Calculated properties

formula, symmetry, functional, result
B2 CoGa, -, DFT (LDA), unit cell volume 22.13 Å³; number of formula units Z 1
rhombohedral Sn2GaO, "R3m, rhombohedral", r2SCAN+D3(BJ)-ATM, "unit cell volume (hexagonal axes, Z = 3) 245.1 Å³; volume per atom 20.42 Å³"
orthorhombic Ca3Al2Sb4, "Pnnm, orthorhombic", DFT-r2SCAN, unit cell volume (18 atoms) 527.0 Å³; volume per atom 29.28 Å³
monoclinic La2Mg3Ni2In, "Cm, monoclinic", DFT-r2SCAN, unit cell volume 354.6 Å³; number of formula units Z 2
cubic Mn3Ni4ZnO12, "Im-3, cubic", PBE+U, unit cell volume 393.2 Å³; number of atoms in the cell 40
orthorhombic Cd2SnO4, -, RPBE, unit cell volume (14 atoms) 193.2 Å³; volume per atom 13.80 Å³
tetragonal K2NaLaF6, "P4/mcc, tetragonal", DFT-r2SCAN, unit cell volume (20 atoms) 354.3 Å³; volume per atom 17.72 Å³
hexagonal CO2, "P6_222, hexagonal", DFT-r2SCAN, unit cell volume (Z = 3) 72.20 Å³
wolframite-type ScTaO4, -, r2SCAN+rVV10, unit cell volume (Z = 2) 138.7 Å³
cubic K3Pa4O12, "Im-3m, cubic", DFT-r2SCAN, unit cell volume 647.1 Å³; number of formula units Z 2
hexagonal Pd6SiGe2, "P-6, hexagonal", DFT-PBEsol, unit cell volume (9 atoms) 130.7 Å³
WMoIrCo4Cu, Pm, DFT-r2SCAN, unit cell volume (Z = 1) 96.63 Å³; volume per atom 12.08 Å³